r²SCANh run on Ca₁₀H₄O₂₆Ti₉ (Pm, #6) finished: average volume per atom = 11.4 A^3/atom
PBEsol run on KPt₂Se₃ (R3̄m, #166), in the RbPt₂Se₃ lattice finished: frequency of the lowest Γ-point optical mode (negative values denote imaginary frequencies) = 47.41 1/cm